DFT results

Crystal; Space group; System; Functional; Result
ScCoNiSn; F-43m; -; r2SCAN + SOC; spin-only saturation magnetization μ₀M_s 0.38 T
tetragonal Zr₃Co₂Ru; P4/mmm, no. 123; -; r2SCAN + SOC; "mL(Co) with spins along the c direction 0.052 μ_B; mL(Ru) with spins along the c direction 0.003 μ_B; Co orbital magnetic moment (spin quantization axis along a) 0.051 μ_B; Ru orbital magnetic moment (spin quantization axis along a) -0.001 μ_B"
tetragonal Gd₂CuZnAs₂O₂; P4̄m2, no. 115; -; r2SCAN; ρλ figure of merit along the worst transport axis 452 ×10⁻¹⁶ Ω m²
monoclinic Sr₂ZnPN; P2₁/m, no. 11; T = 300 K; r2SCAN; "cutoff frequency for 50% of the phonon heat transport 55 1/cm; cutoff frequency for 90% of the phonon heat transport 137 1/cm"